DFT results

Calculations on Ag(001) on KBr(110) (rock salt structure) with r2SCAN+rVV10 (remark: this method failed a lab check: a work of adhesion's change between two substrates) yield a separation work of 0.43 J/m2, a work of adhesion (capped at twice the metal surface energy) of 0.43 J/m2 and a Young–Dupré contact angle of 132 deg.
Calculations on cubic ZnSe(110) on a tetragonal Ga2AsP(100) [zincblende (110)] substrate with r2SCAN+rVV10 yield an ideal work of adhesion of 1.54 J/m2, a shortest cross-interface distance d_min of 2.32 angstrom and a potential energy step across the interfacial dipole layer of -0.06 eV.
With r2SCAN+rVV10, we obtain for P63/mmc WSe2(0001) on Fm-3m PbS(100) an ideal work of separation (W_sep) of 0.402 J/m2, a shortest film–substrate distance of 3.60 angstrom and a dipole potential step across the interface of 0.0688 eV.
Calculations on tetragonal TaO2(110) on a cubic BAs(111)B substrate, fit 2 with r2SCAN+rVV10 (remark: this method failed a lab check: work of separation) yield an ideal work of separation (W_sep) of 1.35 J/m2.